| Formula | Symmetry | Functional | Remark | Result |
|---|---|---|---|---|
| WRuSi | F-43m | DFT (r2SCAN) | - | volume of the conventional unit cell 194.3 Å³; number of formula units Z 4 |
| Co4Nb3Ta | #6 | MACE-MPA-0 (machine-learned potential) | - | cell volume 114.9 Å³; number of formula units Z 1; volume per atom 14.37 Å³ |
| SnAuSc | #62 | OFR2 | - | volume of the conventional unit cell 247.8 Å³; number of atoms in the cell 12 |
| K5CuS3 | P-62m | DFT (r2SCAN) | - | volume of the conventional unit cell (Z = 1) 285.4 Å³ |
| Hg3SSe2 | #44 | PET-MAD-S 1.6+D3(BJ) (machine-learned potential) | - | volume of the unit cell (Z = 2) 336.4 Å³; volume per atom 28.03 Å³ |
| La2H2Te2SeS | #6 | MS1 | - | cell volume V 221.1 Å³; number of atoms in the cell 8 |
| SnCdSiO5 | #15 | DFT (r2SCAN) | - | unit-cell volume 390.4 Å³; number of atoms in the cell 32 |
| FeBe3 | P4/mmm | MACE-MPA-0 (machine-learned potential) | not the ground state | unit cell volume (Z = 1) 32.54 Å³; volume per atom 8.134 Å³ |